Calculated properties

r2SCAN+U run on monoclinic Tl₂Cu₂NiF₆ [C2/m, #12] finished: θ_CW = -14 K
r2SCAN + spin-orbit coupling run on Cd2ZnSe3 [Imm2] finished: undoped electrical conductivity over relaxation time at 600 K = 5.9e-05 ×10¹⁸ per Ω m s, undoped electrical conductivity over relaxation time at 900 K = 0.0045 ×10¹⁸ per Ω m s
r2SCAN run on amorphous Sc0.6Tb0.4O1.5 on Si (remark: a learned potential made the glass; this method failed its lab check) finished: dielectric film density = 5.551 g cm⁻³, insulator's high-frequency relative permittivity ε_∞ = 4.029
r2SCAN+rVV10 with HSE06 band edges run on Im-3m Mo(100) on I4/mmm Ca4As2O(001) (remark: this method failed a lab check: a barrier's change between two metals on one substrate) finished: barrier height Φ_Bn = -0.04 eV, barrier height Φ_Bp = 1.90 eV
a learned potential run on amorphous Si₀.₉₁Ti₀.₀₉O₁.₆₆N₀.₂₃ finished: specific mass = 2.375 g cm⁻³, number density of atoms = 69.285 atoms/nm³, average cation CN = 4.038
r2SCAN run on orthorhombic Ho₂Pt [Pnma, #62] finished: reflectivity at 450 nm = 45 %, reflectivity at 550 nm = 53 %, reflectivity at 633 nm = 51 %, reflectivity at 650 nm = 50 %
r2SCAN run on monoclinic K₂SnP₂O₇ [P2₁/c, #14] finished: elastic stiffness constant C46 = 2.8 GPa
r2SCAN run on orthorhombic CdGeN₂ [Pna2₁, #33] finished: volume per atom = 13.1 Å³ per atom
r2SCAN run on tetragonal Sr₂AgAu₄Zn₃ [P-4m2, #115] finished: reflectivity at 450 nm = 71 %, reflectivity at 550 nm = 73 %, reflectivity at 633 nm = 70 %, reflectivity at 650 nm = 70 %
r2SCAN run on cubic ordered W₀.₈₇₅Mo₀.₁₂₅ [Im-3m, #229] finished: average on-site IFC (W) = 293 N/m, average on-site IFC (Mo) = 277 N/m
r2SCAN run on tetragonal ordered Sn₀.₇₅Ge₀.₂₅ [I-42d, #122] finished: volume per atom = 32.0 Å³ per atom
BLYP run on PdAgCuO4 [Imma] (remark: doubtful: it includes the strain energy of another functional's geometry) finished: heat of formation = -0.41 eV atom⁻¹
LDA run on hexagonal ScCo₅ [P6/mmm, #191] finished: average DOS within approximately ±0.2 eV of the Fermi level = 1.712 states/eV per atom, spin polarization around the Fermi energy = -59.80 %, largest single-site spin moment (m_max) = 1.339 μB
r2SCAN run on tetragonal Mg₁₅In₄Sn [P4/mmm, #123] finished: imaginary part of the interband dielectric function at 0.5 eV = 60, imaginary part of the interband dielectric function at 0.75 eV = 24, imaginary part of the interband dielectric function at 1 eV = 43, imaginary part of the interband dielectric function at 1.25 eV = 55, imaginary part of the interband dielectric function at 1.5 eV = 34, imaginary part of the interband dielectric function at 2 eV = 20
r2SCAN with HSE06's shift run on amorphous Te₅₈S₃₄As₈ (remark: a learned potential made the glass) finished: index of refraction at 1550 nm = 4.139
HSE06 run on monoclinic CsMgZnCl₅ [C2/c, #15] finished: calculated band-gap energy = 5.85 eV